Computed values

AlGaAs₂(110)/Ti interface / r2SCAN with HSE06 band edges (remark: this method failed a lab check: a barrier's change between two contacts on one III–V crystal; this method failed a lab check: a barrier's change between two nitrides or other such compounds on Si or Ge) / electron barrier 0.75 eV / hole barrier 0.99 eV
ZrSi(111)/RbSmSe₂(101̄4) contact / r2SCAN+rVV10 with HSE06 band edges (remark: this method failed a lab check: a barrier's change between two metals on one substrate; 4f levels left out) / electron barrier 0.84 eV / hole barrier 1.67 eV
Ti₂AlN(0001)/RbCaF₃(110) contact / r2SCAN+rVV10 with HSE06 band edges (remark: this method failed a lab check: a barrier's change between two metals on one substrate) / electron barrier 1.64 eV / hole barrier 7.08 eV
Si(110)/Lu₃Si₅ interface, with segregated Sb / r2SCAN with HSE06 band edges (remark: this method failed its lab check) / electron barrier 0.18 eV / hole barrier 0.94 eV
Ti-terminated CaTiO₃(010) (orthorhombic perovskite structure)/Sn(100) interface / r2SCAN+rVV10 with HSE06 band edges / electron barrier 0.35 eV
AlB2-type YSi₂(101̄1)/AlN(112̄0) contact / r2SCAN+rVV10 with HSE06 band edges (remark: this method failed a lab check: a barrier's change between two metals on one substrate) / electron barrier 2.39 eV / hole barrier 3.26 eV
I4/mmm TiAl3(101) on F-43m InSb(110) / r2SCAN+rVV10 with HSE06 band edges (remark: this method failed a lab check: a barrier's change between two metals on one substrate) / electron barrier -0.26 eV / hole barrier 0.35 eV
TiN(100)/HfSiO₄(110) contact / r2SCAN+rVV10 with HSE06 band edges (remark: this method failed a lab check: a barrier's change between two metals on one substrate) / electron barrier 1.75 eV / hole barrier 5.54 eV
1L WSe₂ supported on Zr(0001) / r2SCAN+rVV10 with HSE06 band edges (remark: this method failed a lab check: a barrier's change between two contacts, against spectra) / electron barrier 0.594 eV / hole barrier 1.155 eV
P21/c Co2Al9(101) on P63/mmc MoSe2(0001) / r2SCAN+rVV10 with HSE06 band edges (remark: this method failed a lab check: a barrier's change between two metals on one substrate) / electron barrier 0.38 eV / hole barrier 1.02 eV
Pb-terminated PbTiO₃(100) (tetragonal perovskite structure)/Mg(0001) interface / r2SCAN+rVV10 with HSE06 band edges / electron barrier 0.55 eV
ZnSe(001)/Sb interface / r2SCAN with HSE06 band edges (remark: this method failed a lab check: a barrier's change between two contacts on one III–V crystal; this method failed a lab check: a barrier's change between two nitrides or other such compounds on Si or Ge) / electron barrier 1.32 eV / hole barrier 0.969 eV [expt.: Sb on ZnSe: Schottky barrier for electrons 1.34 eV (300 K, n-type, highest reported value)]